DFT results

* BaAg₂GeSi in I4mm, no. 107: r²SCAN unit cell volume (Z = 2) 223.2 Å³, volume per atom 22.32 Å³
* TiOCl in Pmmn, no. 59: r²SCAN unit cell volume 105.7 Å³, number of formula units Z 2, volume per atom 17.61 Å³
* LaZrBiO₆ in P312, no. 149: PBEsol unit-cell volume 135.6 Å³, number of atoms in the cell 9
* SrIrCo in Imma, no. 74: r²SCAN unit cell volume (Z = 4) 223.2 Å³
* Sc8PtAl2 in Immm: r²SCAN unit cell volume 476.1 Å³, number of atoms in the cell 22
* Mo₃Mn₃B₈ in Pmm2, no. 25: r²SCAN volume of the unit cell (14 atoms) 127.8 Å³, volume per atom 9.130 Å³
* Mo₄CoNi₃Ge₄ in Pm, no. 6: r²SCAN unit cell volume 160.5 Å³, number of formula units Z 1
* TaRhZn₂ in P4mm, no. 99: PET-OMat-S (machine-learned potential) unit-cell volume (4 atoms) 61.21 Å³